Ca2MgAu2 (P4/mbm, tetragonal)
functional: DFT-r2SCAN
shear modulus μ: 20.6 GPa
E-modulus: 54.7 GPa
Poisson ratio (ν): 0.33
D_calc: 6.76 g cm⁻³
incompressibility K: 52.7 GPa
universal anisotropy index A^U: 0.77

Ba3ZnNb2O9 (P-3m1), (0001) surface, ending in half a plane of Zn over BaO3, from the bulk band edges
functional: DFT-r2SCAN
surface IP: 4.64 eV

beta-lithium ferrophosphate, at a temperature of 300 K
functional: r2SCAN+U
lattice thermal conductivity κL: 6.7 W/(m·K)
lattice thermal conductivity without isotope scattering: 6.7 W/(m·K)
lattice thermal conductivity of a polycrystal with 100 nm grains: 5.1 W/(m·K)
lattice thermal diffusivity: 2.4 mm²/s
heat capacity at constant volume (Cv): 2.78 MJ/(m³ K)
Cv-weighted anharmonic phonon linewidth as % of frequency: 3.3

Ba5MgIn4 (P4/mmm)
functional: DFT-r2SCAN
average Bader volume per Ba atom: 32.3 Å3
average Bader volume per Mg atom: 45.9 Å3
average Bader volume per In atom: 46.7 Å3

RbBiZn2Br8 (R-3)
functional: r2SCAN+rVV10
heat of formation: -1.10 eV atom⁻¹

Y3ThN4 (Cmmm, orthorhombic)
functional: the Boltzmann equation for a metal (on r2SCAN's electron-phonon coupling, with PBEsol's spin-orbit correction)
electron MFP at 300 K (r²SCAN, incl. SOC correction if any): 11.9 nm
ρph(300 K) from r2SCAN with any SOC correction: 17.64 μΩ·cm
electrical resistivity of a square nanowire 8 nm wide at 300 K (r2SCAN, with any SOC correction): 38.3 μΩ·cm
Drude scattering time τ at 300 K: 14.0 fs
resistivity anisotropy ρ_max/ρ_min (r2SCAN, with any spin-orbit correction): 1.06
phonon-limited resistivity at 300 K along the most conductive direction (r2SCAN, with any spin-orbit correction): 17.05 μΩ·cm

Ba9Ge4O (C2/m, monoclinic), neutral barium vacancy (V_Ba) (14-fold site), 28-atom simulation cell, with respect to the elemental phases
functional: SevenNet-0 (machine-learned potential)
ΔEf: 0.67 eV

CeRu3Si2 (P6/mmm, hexagonal)
functional: DFT-r2SCAN
occupation n_5d per Ce atom: 2.2
mean energy of the filled cerium 5d states measured from the Fermi level: -2.26 eV
occupation n_4f per Ce atom: 1.1
mean energy of the filled cerium 4f states measured from the Fermi level: -0.49 eV
occupation n_4d per Ru atom: 7.5
mean energy of the filled ruthenium 4d states measured from the Fermi level: -2.41 eV